DFT results

We ran r2SCAN on a B1 AlN(110) slab (AlN-terminated, with AlN beneath) and found that its ESS − EV (filled surface states) is 0.78 eV, its energy of the lowest unoccupied surface state below the CBM is 3.06 eV and its direction-averaged surface stress (tensile positive) is 1.1 N/m.
When a triclinic C24H18CuN2O8(100) slab (space group P-1) (terminated by H (out of C2H2), with O, C, 2 H (out of CH2), a half layer of C, C (out of CH2), O, C2H (out of C2H2) and C2O beneath) is calculated with r2SCAN+rVV10, the ESS − EV (filled surface states) is 0.20 eV and the direction-averaged surface stress (tensile positive) is 0.0 N/m.